DFT results

Q: What does r²SCAN+rVV10 with HSE06 band edges give for a Tb_{Te} center in orthorhombic Te₂SO₇ [#31]?
A: The unpaired electrons outside 4f shells (charge +2) is 1, the unpaired electrons outside 4f shells (charge +1) is 0.00 and the unpaired electrons outside 4f shells (charge -1) is 0.00.

Task: estimate the r²SCAN result for orthorhombic ScNiGa₂ [#63].
Answer: phonon-limited resistivity at 300 K along the best direction 14.20 μΩ cm

Task: estimate the r²SCAN+D3(BJ) result for Hf substituting for Lu in Lu2Si2O7 [C2/m] (1 in 6).
Answer: net spin moment of the cell 1 μB

Q: What does r²SCAN+rVV10 with HSE06 band edges give for Fm-3m RbF(100) on Cmc21 SrBi2Ta2O9(100)?
A: The valence offset (film less substrate) is -1.56 eV and the conduction offset (film less substrate) is 2.44 eV.